Crystal & Method & Interfacial energy [J/m²] \\
\hline
TiN–Ga₂AsSb(110) interface & r2SCAN meta-GGA & 1.93 \\
ScAs–β-Ga₂O₃(100) interface & r2SCAN meta-GGA & -1.30 \\